{"compound": "CdHgSe2", "space_group": "R3m, no. 160", "method": "GGA-PBE", "volume of the conventional unit cell (hexagonal axes) [Å³]": 362.6, "number of atoms in the cell": 12}
{"compound": "Hg5ZnSe2Te4", "space_group": "P3m1, no. 156", "method": "Stillinger-Weber (force field)", "cell volume (Z = 1) [Å³]": 370.3}